Computed values

r²SCAN gives tetragonal La₂AuZn₃Ge₄ (space group P4̄m2, no. 115) an electron occupation of the 3d subshell per zinc atom of 9.9, an occupied Zn 3d band center relative to the Fermi level of -8.11 eV, an electron occupation of the 4s subshell per germanium atom of 1.6, an occupied Ge 4s band center relative to the Fermi level of -8.95 eV, an electron occupation of the 4p subshell per germanium atom of 3.3 and an occupied Ge 4p band center relative to the Fermi level of -3.38 eV. r²SCAN predicts that cubic Ba₂HfVS₆ (space group Fm3̄m, no. 225) has an electron occupation of the 5p subshell per barium atom of 6.0, an occupied Ba 5p band center relative to the Fermi level of -12.62 eV, an electron occupation of the 5d subshell per hafnium atom of 2.9, an electron occupation of the 3d subshell per vanadium atom of 3.6, an occupied V 3d band center relative to the Fermi level of -2.73 eV and an electron occupation of the 3p subshell per sulfur atom of 4.9. r²SCAN predicts that Na5NpO6 (space group C2/m) has an electron occupation of the 6d subshell per neptunium atom of 1.8, an occupied Np 6d band centre relative to the VBM of -2.95 eV, an electron occupation of the 5f subshell per neptunium atom of 3.5, an occupied Np 5f band centre relative to the VBM of -1.74 eV, an electron occupation of the 2p subshell per oxygen atom of 4.8 and an occupied O 2p band centre relative to the VBM of -1.60 eV. r²SCAN predicts that Ca2Ru2Ga3 (space group C2/m) has an electron occupation of the 4d subshell per ruthenium atom of 7.7, an occupied Ru 4d band center relative to the Fermi level of -1.79 eV, an electron occupation of the 4s subshell per gallium atom of 1.2, an occupied Ga 4s band center relative to the Fermi level of -6.51 eV, an electron occupation of the 4p subshell per gallium atom of 2.3 and an occupied Ga 4p band center relative to the Fermi level of -2.78 eV. r²SCAN+rVV10 predicts that AgCuIn2Te4 (space group I-42m) has an electron occupation of the 4d subshell per silver atom of 9.9, an occupied Ag 4d band centre relative to the VBM of -4.11 eV, an electron occupation of the 3d subshell per copper atom of 9.8, an occupied Cu 3d band centre relative to the VBM of -2.17 eV, an electron occupation of the 5s subshell per indium atom of 1.2 and an occupied In 5s band centre relative to the VBM of -6.37 eV. r²SCAN+rVV10 predicts that RbKFe2P2 (space group P4mm) has an electron occupation of the 3p subshell per phosphorus atom of 4.2 and an occupied P 3p band center relative to the Fermi level of -3.62 eV. r²SCAN+rVV10 gives orthorhombic PdAu₂Te₄ (space group Imma, no. 74) an electron occupation of the 4d subshell per palladium atom of 9.1, an occupied Pd 4d band center relative to the Fermi level of -3.96 eV, an electron occupation of the 5d subshell per gold atom of 9.6, an occupied Au 5d band center relative to the Fermi level of -4.66 eV, an electron occupation of the 5s subshell per tellurium atom of 1.9 and an occupied Te 5s band center relative to the Fermi level of -11.68 eV. r²SCAN+rVV10 gives monoclinic Sr₃Ir₂Sb₄ (space group C2/m, no. 12) an electron occupation of the 5d subshell per iridium atom of 8.3, an occupied Ir 5d band center relative to the Fermi level of -2.87 eV, an electron occupation of the 5s subshell per antimony atom of 1.7, an occupied Sb 5s band center relative to the Fermi level of -9.82 eV, an electron occupation of the 5p subshell per antimony atom of 3.9 and an occupied Sb 5p band center relative to the Fermi level of -3.21 eV.